MgWO4 in C2/c, at 600 K
functional: r2SCAN+rVV10
lattice thermal conductivity (c): 3.9 W/(m K)

Co3(BO3)2 in Pnnm
functional: r2SCAN+U
nearest neighbours (B–O): 1.37 Å
nearest neighbours (Co–O): 2.07 Å

YScCu in I4mm, #107, on the lattice of YScAg
functional: HSE06 hybrid DFT
theoretical band gap: 0.00 eV

Bi4SeS5 in C2/m
functional: HSE06+SOC
undoped Seebeck coefficient with scattering by density of states (300 K): -764 μV/K
undoped Seebeck coefficient with scattering by density of states (600 K): -402 μV/K
undoped Seebeck coefficient with scattering by density of states (900 K): -274 μV/K

KU2P3O14 in Pbcn, (100) surface
functional: r2SCAN meta-GGA
remark: perhaps lowered by a distortion
surface energy: 0.76 J/m2

Ag2NOF7 in P1
functional: HSE06 hybrid DFT
theoretical least direct gap: 3.43 eV

HfTiNi2Si2 in Amm2, -1.5% biaxial strain in the (001) plane
functional: DFT (PBEsol)
volume: 14.0 Å³/atom

Ba3AgUS6 in R-3c, #167
functional: r2SCAN+rVV10
band centre from the valence band top (filled shells, U 5f): -0.93 eV
electrons per atom (filled shells, S 3p): 4.9
band centre from the valence band top (filled shells, S 3p): -2.01 eV

In2SnS4 in Cmcm, #63
functional: r2SCAN meta-GGA
electron density of states mass: 0.49 m_e
effective density of conduction states at 300 K: 8.5e+18 per cm³
distance to the next conduction band: 1.09 eV
hole mass: 0.44 m_e
hole density of states mass: 0.91 m_e
effective density of valence states at 300 K: 2.2e+19 per cm³

WZrS2Se2 in P3m1, #156, +1.6% biaxial strain in the (0001) plane
functional: HSE06 hybrid DFT
theoretical band gap: 0.00 eV

La3YS6 in P3m1, #156
functional: DD-PBE0
theoretical band gap: 3.18 eV

C7H8CuIN2O in P-1
functional: r2SCAN+rVV10
elastic constant (C24): 1.3 GPa
elastic constant (C25): 2.0 GPa
elastic constant (C26): -3.8 GPa
elastic constant (C34): -1.5 GPa
elastic constant (C35): -1.0 GPa
elastic constant (C36): 1.9 GPa

BaRh2Zn2 in I4/mmm, #139
functional: r2SCAN meta-GGA
states at the Fermi level: 0.35 per eV per atom

Hf2VMn3 in R-3m, #166
functional: r2SCAN meta-GGA
nearest neighbours (V–Mn): 2.50 Å
nearest neighbours (Hf–Mn): 2.92 Å

CaSc3 in P-6m2, #187
functional: r2SCAN meta-GGA
plasma frequency: 1.70 eV
rms Fermi velocity: 2.06 ×10⁵ m/s
resistivity times mean free path: 37.7 ×10⁻¹⁶ Ω m²
lowest plasma frequency: 0.78 eV
highest plasma frequency: 2.01 eV
resistivity times mean free path along best axis: 27.8 ×10⁻¹⁶ Ω m²

ordered SrRhGe0.5Si0.5 in P4mm, #99
functional: PET-OMat-S (machine-learned potential)
lowest optical phonon at the zone centre (negative if imaginary): 94.72 cm⁻¹